First-principles data

MnTaTe (space group F-43m) by r²SCAN → unit cell volume (Z = 4) 209.6 Å³, volume per atom 17.47 Å³
Ag$_{14}$Co$_2$O$_9$ (space group P-3) by PBE+U → unit-cell volume (Z = 1) 382.0 Å³
ZnPbBiAs (space group R3m) by r²SCAN+rVV10 → unit cell volume (hexagonal axes, 12 atoms) 371.8 Å³, volume per atom 30.98 Å³
Al2Se3 (space group Imm2) by GGA-PBEsol → unit cell volume (Z = 2) 245.6 Å³, volume per atom 24.56 Å³
MnIrAl$_2$ (space group P4/mmm) by r²SCAN → unit cell volume 54.32 Å³, number of atoms in the cell 4
Co$_5$Al (space group P-62m) by LDA → cell volume V (Z = 1) 62.50 Å³
Y$_2$Co$_2$Sn (space group P2/m) by GGA-PBEsol → unit-cell volume 98.14 Å³, number of formula units Z 1, volume per atom 19.63 Å³
AlIn$_3$ (space group Pm-3m) by GGA-PBEsol → unit cell volume (4 atoms) 93.32 Å³
lead zirconate (PbZrO$_3$) (space group P4mm) by optB86b-vdW → unit cell volume (Z = 1) 73.10 Å³, volume per atom 14.62 Å³
PbZn$_7$O$_8$ (space group P3m1) by GGA-PBEsol → conventional cell volume (16 atoms) 203.3 Å³
RhPt$_2$Ga$_2$ (space group P-3m1) by HSE → unit cell volume (5 atoms) 76.91 Å³
cubic lead titanate by BLYP → volume of the conventional unit cell 64.90 Å³, number of formula units Z 1